First-principles data

When V5Ti (Cmmm, No. 65) is calculated with DFT-r2SCAN, the magnetization M is 0.00 μB/atom.
We ran r²SCAN+rVV10 on C8H9BCuF6N4 (P4/nbm, No. 125) and found that its magnetization M is 0.00 μB/atom.
When Pu3Cs4O10 (Amm2, No. 38) is calculated with DFT-r2SCAN, the magnetization M is 0.47 μB/atom.
We ran r²SCAN0 on ScZrNbSi3O12 (I41md) and found that its magnetization M is 0.00 μB/atom.